{"formula": "Au3In4Sb2", "sg": "Immm", "case": "(010) surface, 9.4 Å film", "xc": "r2SCAN", "surface energy [J/m²]": 0.44}
{"formula": "ZnGa2Te3S", "sg": "P1", "xc": "HSE06+SOC", "undoped Seebeck coefficient (900 K) [μV/K]": -422}
{"formula": "BaMg2Sn2", "sg": "P4/nmm", "xc": "HSE06+SOC", "undoped conductivity over relaxation time (300 K) [×10¹⁸ per Ω m s]": 200, "undoped conductivity over relaxation time (600 K) [×10¹⁸ per Ω m s]": 200, "undoped conductivity over relaxation time (900 K) [×10¹⁸ per Ω m s]": 200}
{"formula": "Sc2ZnIn", "sg": "P4/mmm", "xc": "r2SCAN", "field gradient Vzz (Sc) [×10²¹ V/m²]": 0.07, "field gradient's asymmetry (Sc)": 0.97, "quadrupole coupling size (Sc) [MHz]": 0.377, "highest NQR line (Sc) [MHz]": 0.073, "field gradient Vzz (Zn) [×10²¹ V/m²]": -1.03, "field gradient's asymmetry (Zn)": 0.00}